lead titanium tin oxide PbTi$_{2}$SnO$_{6}$ (Amm2)
functional: r2SCAN
net moment: 0.00 μB/formula unit

SnGeSe4 (P4122)
functional: r2SCAN
net moment: 0.00 μB/formula unit

ZrSeS$_{2}$ (P2$_{1}$/m)
functional: optB86b-vdW
net moment: 0.00 μB/formula unit

Zr-Pd-Zn compound Zr$_{4}$PdZn (Cmmm)
functional: r2SCAN
net moment: 0.00 μB/formula unit

praseodymium neodymium germanide Pr$_{3}$Nd$_{2}$Ge$_{3}$ (P6$_{3}$/mcm)
functional: r2SCAN
remark: 4f moments left out; the magnetic order is undecided
net moment: 0.70 μB/formula unit

Zr-Mn-Bi compound Zr$_{6}$MnBi$_{2}$ (P$\bar{6}$2m)
functional: r2SCAN
net moment: 0.00 μB/formula unit

NiCo2Si (Fm-3m)
functional: PBEsol
net moment: 1.87 μB/formula unit

Sr-Ni-Bi compound Sr$_{5}$NiBi$_{2}$ (Pbam)
functional: r²SCAN+rVV10
net moment: 0.00 μB/formula unit

Li4Si (I4/mmm)
functional: PBE
net moment: 0.00 μB/formula unit

CuAl2-type Ta$_{2}$Ni (I4/mcm)
functional: r2SCAN
net moment: 0.00 μB/formula unit

calcium nickel antimonide CaNiSb (Pnma)
functional: r2SCAN
net moment: 0.00 μB/formula unit

Sc3RuBr4 (I4/m)
functional: r²SCAN+rVV10
remark: the magnetic order is undecided
net moment: 0.28 μB/formula unit

KBa2FeO3 (P4mm)
functional: r2SCAN
remark: the magnetic order is undecided
net moment: 3.00 μB/formula unit

GaTeCl$_{7}$ (P3)
functional: rev-vdW-DF2
net moment: 0.00 μB/formula unit

Li2MgI4 (I-42m)
functional: r²SCAN+rVV10
net moment: 0.00 μB/formula unit

VSi2 (Fddd)
functional: r2SCAN
net moment: 0.00 μB/formula unit

TiVO4 (Pmn21)
functional: HISS
net moment: 1.00 μB/formula unit

Fe2S3 (P21/m)
functional: HSE06
remark: doubtful: it relaxed to a cell whose proportions differ from the given one's by over 8%; another spin order may be lower
net moment: 2.0 μB/formula unit

RbKTl2Te4 (I422)
functional: r²SCAN+rVV10
net moment: 0.00 μB/formula unit

calcium chromium manganese carbide CaCrMnC$_{2}$ (I$\bar{4}$m2)
functional: r2SCAN
net moment: 0.00 μB/formula unit

Sr-Pd-Tl compound SrPd$_{2}$Tl$_{3}$ (P6/mmm)
functional: r2SCAN
net moment: 0.00 μB/formula unit

zinc-blende beryllium sulfide (F$\bar{4}$3m)
functional: HSE06+D3
net moment: 0.00 μB/formula unit

Sc-Fe compound ScFe (Pm$\bar{3}$m)
functional: HSE06
net moment: 1.66 μB/formula unit

lithium nickel arsenide LiNiAs (R$\bar{3}$m)
functional: r2SCAN
net moment: 0.00 μB/formula unit